First-principles data

We ran r2SCAN on AgCuI4Rb2 (space group I-42m) and found that its total magnetic moment is 0.00 μB/formula unit.

When Fr2MoAuI6 (space group Fm-3m) is calculated with PBEsol (remark: another spin order may be lower), the net moment per formula unit is 3.0 μB.

We ran PBE on BLuMn3Ni (space group P6/mmm) (remark: another spin order may be lower) and found that its total magnetic moment per formula unit is 6.23 Bohr magnetons.

We ran r2SCAN on FeInRh2 (space group Fm-3m) and found that its magnetic moment per formula unit is 4.5 μB.

We ran r2SCAN on GdNiPb (space group Pnma) and found that its total spin moment per formula unit is 0.00 μB.

We ran r2SCAN on Ca2Mn3N10Si5 (space group P1) and found that its net magnetic moment is 0.00 μB per formula unit.

We ran r2SCAN+rVV10 on BeF3In (space group Pbca) and found that its magnetic moment is 0.00 μB per formula unit.

When SrPb(CO3)2 (space group Pm) is calculated with r2SCAN, the total magnetic moment is 0.00 μB/formula unit.

When Al4Co2IrNi (space group Pmm2) is calculated with LDA, the total magnetic moment per formula unit is 0.01 μB.

When Fe24S47Te (space group Pm) is calculated with HSEsol, the total spin moment is 0.00 μB per formula unit.

We ran r2SCAN on LaMoN3 (space group C2/c) and found that its net magnetic moment is 0.00 μB/formula unit.

When H6IrPbRb (space group F-43m) is calculated with r2SCAN, the net magnetic moment is 0.00 μB per formula unit.

When Cl2CsLiO8 (space group C2) is calculated with HSE06, the magnetic moment per formula unit is 0.00 μB.

When YAs (yttrium arsenide) (space group F-43m) is calculated with r2SCAN, the net magnetic moment is 0.00 μB per formula unit.

We ran r2SCANh on Lu2O8TiW (space group P2) and found that its total magnetic moment per formula unit is 0.00 μB.

When Si3As2 (space group P63/mmc) is calculated with r2SCAN, the net magnetic moment is 0.00 μB per formula unit.

When Li2HgCl4 (space group Fd-3m) is calculated with r2SCAN+rVV10, the magnetic moment is 0.00 μB per formula unit.

We ran HISS on MoGaO3 (space group C2/c) (remark: not the ground state) and found that its magnetic moment is 3.0 μB/formula unit.

We ran PBEsol on As2CuTb (space group P4/nmm) (remark: 4f moments left out) and found that its total magnetic moment per formula unit is 0.00 μB.

We ran r2SCAN on hafnium lead carbide MAX phase and found that its total magnetic moment per formula unit is 0.00 Bohr magnetons.

We ran r2SCAN+D4 on AcC9 (space group P-3m1) and found that its net magnetic moment is 0.00 μB per formula unit.

When CrO3Ti (space group P-1) is calculated with r2SCAN+rVV10, the total magnetic moment per formula unit is 0.00 μB.

We ran HSE06 on Ruddlesden–Popper Ba3O7Zr2 and found that its total magnetic moment is 0.00 μB per formula unit.

When MgSnO3 (magnesium metastannate) (space group Cmcm) is calculated with r2SCAN, the net moment is 0.00 μB/formula unit.